{"formula": "CsAgMgTe2", "sg": "I-4m2", "case": "+1.5% uniaxial strain along [100]", "xc": "PBEsol+D3(BJ)-ATM", "remark": "without LO-TO splitting", "highest optical phonon frequency at Γ [cm⁻¹]": 260}
{"formula": "monoclinic AgBi2S3Cl", "sg": "P21/m, No. 11", "xc": "r2SCAN", "B/G": 2.80, "longitudinal elastic wave velocity (vl) [km/s]": 3.39, "S-wave velocity VS [km/s]": 1.67, "vm [km/s]": 1.87, "Debye temperature [K]": 194, "amorphous limit of the lattice thermal conductivity [W/(m K)]": 0.45}
{"formula": "tetragonal Li4RhH4", "sg": "I4/m, No. 87", "xc": "r2SCAN", "unscreened plasma energy ħω_pl [eV]": 4.0, "r.m.s. band velocity at the Fermi level [×10⁶ m/s]": 0.66, "Fermi-level density of states g(EF) summed over spin [per eV per atom]": 0.13, "dimensionless electron–phonon coupling (EPC) strength λ": 0.32, "transport electron-phonon coupling constant": 0.34, "phonon energy at which the cumulative transport electron-phonon coupling reaches half its total [meV]": 43}
{"formula": "HgCdTe2", "sg": "Pbam", "case": "(110) surface", "xc": "r2SCAN", "surface energy [J/m2]": 0.19}
{"formula": "tetragonal Mn2AlGe", "sg": "P4/mmm, No. 123", "xc": "r2SCAN, by a search for non-collinear orders", "net magnetisation with non-collinear spins allowed [μB per formula unit]": 0.00}
{"formula": "tetragonal Y2GeWO8", "sg": "I-4, No. 82", "xc": "r2SCAN", "distance to the convex hull [meV atom⁻¹]": 0.0, "energy of cohesion [eV per atom]": 6.54, "density [g/cm3]": 6.52, "SOC-corrected formation energy [eV per atom]": -2.968}
{"formula": "3R delafossite YCuO2", "xc": "r2SCAN", "heat of formation [eV per atom]": -2.59}
{"formula": "tetragonal CrMn2Zn", "sg": "P4/mmm, No. 123", "xc": "r2SCAN", "small-sphere absorption in water over the 400–700 nm range [μm²/μm³]": 16, "small-sphere absorption in water over the 700–1350 nm range [μm²/μm³]": 6.4}
{"formula": "orthorhombic YAm4O9", "sg": "Imm2, No. 44", "xc": "r2SCAN", "net magnetization [T]": 1.24, "spin polarisation at the Fermi level [%]": 100}
{"formula": "I-43d Bi4Ge3O12(110) covered by P63/mcm Ti5Si3(10-10)", "xc": "r2SCAN+rVV10 with HSE06 band edges", "remark": "this method failed a lab check: a barrier's change between two metals on one substrate", "p-type barrier height [eV]": 3.06}
{"formula": "trigonal IrTlPbH6", "sg": "P3m1, No. 156", "xc": "r2SCAN shifted to the HSE06 gap + SOC", "long-wavelength index of refraction": 2.63, "electronic part of the relative permittivity (εel)": 6.91, "n at 589 nm": 2.91, "long-wavelength refractive-index anisotropy": 0.223, "double refraction for 589 nm light": 0.264, "lowest photon energy with direct absorption coefficient α_dir ≥ 1 μm⁻¹ [eV]": 2.64}
{"formula": "monoclinic Fe2CoRuSb8", "sg": "P2/m, No. 10", "xc": "r2SCAN", "net magnetization [T]": 0.023, "spin polarisation at the Fermi level [%]": 5}
{"formula": "triclinic Cd2Zn4SeS5", "sg": "P1, No. 1", "case": "+1% axial strain in the [001] direction", "xc": "SevenNet-l3i5+D3(BJ) (machine-learned potential)", "E_strain [meV atom⁻¹]": 0.418, "axial stress under uniaxial loading (tensile positive) [GPa]": 0.618}
{"formula": "KThBr5", "sg": "Cmcm", "xc": "r2SCAN+rVV10", "calculated bandgap [eV]": 3.60}
{"formula": "CaCr2O4", "sg": "Pmmn", "case": "at 600 K", "xc": "r2SCAN+U", "cubic anharmonicity of the forces at classical thermal amplitudes as a percentage of the harmonic term": 20, "100 × τ_4ph⁻¹/τ_total⁻¹ for heat-carrying modes": 8, "percentage contribution of tunneling to thermal conductivity": 7}
{"formula": "Sc2Au2Zn3", "sg": "C2/m", "case": "-2.4% biaxial strain in the (100) plane", "xc": "PBEsol", "density of electronic states g(E) within roughly 0.2 eV on either side of the Fermi level [states/eV per atom]": 0.553, "E_strain [meV atom⁻¹]": 9.633, "average of the two in-plane principal stresses (tension taken as positive) [GPa]": -3.771}
{"formula": "trigonal YTiTaO6", "sg": "P3, No. 143", "xc": "r2SCANh", "calculated direct gap Eg^dir [eV]": 4.87, "bandgap calculated with spin–orbit coupling (SOC) [eV]": 4.81, "density [g/cm3]": 6.17, "signed distance to the hull of all other phases (positive above) [meV atom⁻¹]": 34}
{"formula": "tetragonal Cd2SSe", "sg": "I41/amd, No. 141", "case": "(1 1 0)-oriented surface, film thickness 7.8 Å", "xc": "HISS", "calculated direct gap Eg,dir [eV]": 1.341}
{"formula": "orthorhombic IrBr2F2", "sg": "Cmmm, No. 65", "xc": "HSE06", "calculated bandgap [eV]": 0.00}
{"formula": "monoclinic AgW(PO4)2", "sg": "C2/m, No. 12", "xc": "r2SCAN+U", "modulus of elasticity in shear [GPa]": 25.8, "Young modulus [GPa]": 63.9, "negative ratio of transverse to axial strain": 0.24, "density [g/cm3]": 4.66, "incompressibility K [GPa]": 17.7, "A^U": 7.6}
{"formula": "triclinic CaWON2", "sg": "P1, No. 1", "xc": "r2SCAN", "distance to the convex hull [meV atom⁻¹]": 44, "energy of cohesion [eV per atom]": 6.02, "density [g/cm3]": 6.83, "SOC-corrected formation energy [eV per atom]": -1.513}
{"formula": "HfSi on Si(110), with segregated Ga", "xc": "r2SCAN with HSE06 band edges", "remark": "this method failed its lab check", "n-type barrier height [eV]": 0.33, "p-type barrier height [eV]": 0.78}
{"formula": "film of Ti5Sn3 on Si(111)", "xc": "r2SCAN with HSE06 band edges", "remark": "this method failed its lab check", "n-type barrier height [eV]": 0.31, "p-type barrier height [eV]": 0.80}
{"formula": "orthorhombic PbSnSeTe", "sg": "Amm2, No. 38", "xc": "HSE12s", "calculated bandgap [eV]": 0.28}
{"formula": "trigonal BaGaCr2O8", "sg": "P-3, No. 147", "xc": "r2SCAN+U", "elastic constant C11 [GPa]": 74.9, "elastic constant C12 [GPa]": 0.5, "elastic constant C13 [GPa]": 29.5, "elastic constant C33 [GPa]": 86.9, "elastic constant C44 [GPa]": 38.6, "elastic constant C14 [GPa]": 2.6}
{"formula": "orthorhombic Ca4CrN4", "sg": "Pnma, No. 62", "xc": "r2SCAN shifted to the HSE06 gap", "long-wavelength index of refraction": 2.36, "electronic part of the relative permittivity (εel)": 5.57, "n at 589 nm": 2.57, "long-wavelength refractive-index anisotropy": 0.024, "double refraction for 589 nm light": 0.118, "lowest photon energy with direct absorption coefficient α_dir ≥ 1 μm⁻¹ [eV]": 2.60}
{"formula": "rhombohedral MnAsTe2", "sg": "R-3m, No. 166", "case": "4/4 superlattice", "xc": "r2SCAN", "magnetization M [μB per atom]": 1.12}
{"formula": "alpha-GaN", "case": "F interstitial complexed with a vacancy on the Ga sublattice", "xc": "HSE06", "remark": "v_Ga–F_i(-4) may not be converged; v_Ga–F_i can rearrange into a lower defect; F_i can rearrange into a lower defect", "binding energy Eb for (V_Ga-F_i)^{-4} from V_Ga^{-3} + F_i^{-1} (energy released on pairing) [eV]": -0.38}
{"formula": "monoclinic PdRh2Te4", "sg": "C2/m, No. 12", "xc": "r2SCAN", "DOS at EF with SOC [per eV per atom]": 0.46}
{"formula": "cubic IrSn2", "sg": "Fm-3m, No. 225", "xc": "r2SCAN", "Im ε_inter at ħω = 0.5 eV": 27, "Im ε_inter at ħω = 0.75 eV": 29, "Im ε_inter at ħω = 1 eV": 25, "Im ε_inter at ħω = 1.25 eV": 16, "Im ε_inter at ħω = 1.5 eV": 14, "Im ε_inter at ħω = 2 eV": 11}
{"formula": "monoclinic Mn2CoNiSi2", "sg": "P21/c, No. 14", "case": "2/2 superlattice", "xc": "r2SCAN", "heat of formation [eV per atom]": -0.50}
{"formula": "IrCuZn2", "sg": "Pmmn", "xc": "r2SCAN", "absolute value of the nuclear quadrupole coupling constant of zinc [MHz]": 7.13, "highest Zn NQR frequency [MHz]": 2.12}